{"compound": "Cu2MgCr4S8", "space_group": "R-3m", "system": "at 600 K", "method": "r2SCAN", "median free path (heat carriers) [nm]": 7.9, "median speed (heat carriers) [km/s]": 3.2, "median lifetime (heat carriers) [ps]": 2.5}
{"compound": "Ba2CaO6W", "space_group": "I4/m", "system": "La_Ca, under the most favorable growth conditions for the defect", "method": "r2SCAN with HSE06 band edges", "remark": "further charges may be stable", "formation energy with Fermi level at valence band top (charge +1) [eV]": -3.38}
{"compound": "B2O6TlY", "space_group": "R-3", "method": "HSE06", "calculated band gap [eV]": 4.03}
{"compound": "AgAu2CuMg2Zr2", "space_group": "P-4m2", "method": "r2SCAN", "interband ε2 (3 eV)": 7.8, "interband ε2 (5 eV)": 8.3}
{"compound": "Ir2MoNb", "space_group": "P4/mmm", "method": "r2SCAN", "wavelength (dip in reflectance) [nm]": 740, "reflectance (dip in reflectance) [%]": 54}
{"compound": "Al2O6Sr3", "space_group": "I4/mmm", "lab value": "Al2O6Sr3 (Pa-3): band gap 6.3 eV", "method": "HSE06", "calculated band gap [eV]": 3.65}
{"compound": "SrIrCl6", "space_group": "C2/c", "system": "at 300 K", "method": "r2SCAN+rVV10", "median free path (heat carriers) [nm]": 14, "median speed (heat carriers) [km/s]": 1.9, "median lifetime (heat carriers) [ps]": 6.6}
{"compound": "Ba2MnZn2As2O2", "space_group": "I4/mmm", "system": "+1% biaxial strain in the (001) plane, other dimensions held", "method": "r2SCAN+rVV10", "net moment [μB per atom]": 0.54}
{"compound": "B2CaO4(I)", "system": "300 K", "method": "r2SCAN", "lattice thermal conductivity within one 100 nm grain (c) [W/(m K)]": 1.8}
{"compound": "La5Sb4As", "space_group": "I4/mmm", "method": "r2SCAN+rVV10", "volume [Å³ per atom]": 33.8}
{"compound": "As4BeCdPb2", "space_group": "I-4", "method": "r2SCAN", "lattice constant a [Å]": 5.928, "lattice constant c [Å]": 12.08, "density [g/cm³]": 6.538, "mean distance to the nearest neighbour [Å]": 2.440, "shortest distance from Cd to its first shell of neighbours [Å]": 2.635, "longest distance from Cd to its first shell of neighbours [Å]": 2.635}
{"compound": "(TixMg1−x)2Rh (x = 0.238)", "space_group": "I4/mmm", "system": "randomly substituted solid solution", "method": "r2SCAN", "energy of formation [eV per atom]": -0.45}
{"compound": "Co2Ga2Ir2MnTi", "space_group": "P-4m2", "method": "r2SCAN", "quadrupole coupling size (Mn) [MHz]": 2.39, "highest NQR line (Mn) [MHz]": 0.716, "field gradient Vzz (Co) [×10²¹ V/m²]": -1.67, "quadrupole coupling size (Co) [MHz]": 16.9, "highest NQR line (Co) [MHz]": 3.62}
{"compound": "PtSiTa", "space_group": "Pnma", "method": "r2SCAN", "elastic constant (C44) [GPa]": 86.4, "elastic constant (C55) [GPa]": 88.9, "elastic constant (C66) [GPa]": 83.6}
{"compound": "GeSi6Sn", "space_group": "Pm", "method": "r2SCAN+SOC", "volume [Å³ per atom]": 22.0}
{"compound": "CaxPb1−xHfO3 (x = 0.5)–BaxSr1−xTiO3 (x = 0.5) heterointerface, coherently strained to (001)-oriented Ca0.5Pb0.5HfO3", "method": "a dielectric-dependent hybrid+SOC", "remark": "this method failed a lab check: barrier for electrons", "electron barrier from the first layer into the second [eV]": -1.843}
{"compound": "CN2Zn", "space_group": "I-42d", "method": "r2SCAN", "energy of formation [eV per atom]": -0.15}
{"compound": "As4HfNi3PdTiZr", "space_group": "Pm", "method": "HSE06+SOC", "undoped Seebeck coefficient (best conducting, 300 K) [μV/K]": 4, "undoped Seebeck coefficient (best conducting, 600 K) [μV/K]": 16, "undoped Seebeck coefficient (best conducting, 900 K) [μV/K]": 26, "undoped Seebeck coefficient (second, 300 K) [μV/K]": -20, "undoped Seebeck coefficient (second, 600 K) [μV/K]": -44, "undoped Seebeck coefficient (second, 900 K) [μV/K]": -65}
{"compound": "Sr2Np2O7", "space_group": "P21/m", "method": "r2SCAN+U", "volume [Å³ per atom]": 15.6}
{"compound": "C2InSnTa4", "space_group": "Amm2", "method": "PBEsol", "density of states within about 0.4 eV of the Fermi level [states/eV per atom]": 0.447}
{"compound": "Li2AuGe", "space_group": "F-43m", "method": "r2SCAN", "net moment [μB per atom]": 0.00}
{"compound": "MgTe2Zn", "space_group": "Pmc21", "system": "biaxially strained by +2.4% in the (100) plane", "method": "r2SCAN", "calculated smallest direct gap [eV]": 1.963}
{"compound": "FrClF4", "space_group": "C2/c", "method": "r2SCAN", "rms displacement along one axis at 0 K (Fr) [Å]": 0.049, "rms displacement along one axis at 0 K (Cl) [Å]": 0.061, "rms displacement along one axis at 0 K (F) [Å]": 0.088}
{"compound": "B5CdK3O10", "space_group": "P21/c", "method": "rev-vdW-DF2", "energy of formation [eV per atom]": -2.34}
{"compound": "AuSn4Sr", "space_group": "Cmcm", "method": "r2SCAN", "unscreened plasma energy of free electrons [eV]": 5.16, "least unscreened plasma energy over polarisations [eV]": 2.29, "lowest plasmon [eV]": 12.45, "plasmonic quality −ε1/ε2 at 633 nm": 0.25, "sunlight absorbed by an opaque piece [%]": 32, "daylight through a 10 nm film [%]": 17}
{"compound": "KN2O6Rb", "space_group": "C2/c", "method": "r2SCAN", "remark": "without LO-TO splitting", "top optical phonon [cm⁻¹]": 1419}
{"compound": "As4BeCdSi2", "space_group": "I-4", "method": "HSE06+SOC", "undoped Seebeck coefficient (900 K) [μV/K]": -173}
{"compound": "Au2Co3La8", "space_group": "C2/m", "method": "r2SCAN", "plasma frequency [eV]": 1.94, "rms Fermi velocity [×10⁵ m/s]": 2.13, "resistivity times mean free path [×10⁻¹⁶ Ω m²]": 31.1, "lowest plasma frequency [eV]": 1.82, "highest plasma frequency [eV]": 2.12, "resistivity times mean free path along best axis [×10⁻¹⁶ Ω m²]": 26.5}
{"compound": "Sc3Rh2In4", "space_group": "P-6", "system": "Cd substituting for In (12-fold site), 1 in 12", "method": "PBEsol", "density of states within about 0.4 eV of the Fermi level [states/eV per atom]": 0.554}
{"compound": "cubic IrNiO6Sr2", "method": "r2SCAN+U", "net moment [μB per atom]": 0.00}
{"compound": "Sc2O2S", "space_group": "P63/mmc", "system": "Ni on Sc's site", "method": "r2SCAN with HSE06 band edges", "unpaired electrons (charge 0)": 1, "unpaired electrons (charge -1)": 2, "unpaired electrons (charge -2)": 1}
{"compound": "Co4La3P4", "space_group": "Immm", "method": "r2SCAN", "nearest neighbours (Co–P) [Å]": 2.23, "nearest neighbours (La–P) [Å]": 2.99, "nearest neighbours (La–Co) [Å]": 3.03}